formula & space group & case & theory & remark & result \\
\hline
hexagonal MnSc₆Sb₂ & P-62m & - & DFT-r2SCAN & - & Vzz at the Mn nucleus 0.58 ×10²¹ V/m²; EFG asymmetry parameter η at the Mn site 0.00; Mn NQCC (absolute value) 4.61 MHz; frequency of the uppermost Mn NQR line 1.38 MHz; Vzz at the Sb nucleus 1.58 ×10²¹ V/m²; EFG asymmetry parameter η at the Sb site 0.00 \\
monoclinic SnLi₂Se₃ & Cc & V_Se, site 4a at 0.12 0.1 0.37 & r²SCAN+rVV10 with HSE06 band edges & further charges may be stable & no. of unpaired electrons for defect charge +2 0.00; no. of unpaired electrons for defect charge +1 1; no. of unpaired electrons for defect charge 0 0.00 \\